{"formula": "europium diselenide", "sg": "I4/mcm, no. 140", "xc": "B3LYP", "formation energy [eV/atom]": -1.50}
{"formula": "m-lanthanum niobate", "xc": "hybrid DFT (HSE06)", "remark": "doubtful: it includes the strain energy of another functional's geometry", "formation energy [eV/atom]": -3.27}
{"formula": "Sr2Ag2SeTeF2", "sg": "Cmm2", "xc": "DFT (PBEsol)", "formation energy [eV/atom]": -2.00}
{"formula": "TiNb5Al2C4", "sg": "P3m1, no. 156", "xc": "DFT (PBEsol)", "formation energy [eV/atom]": -0.68}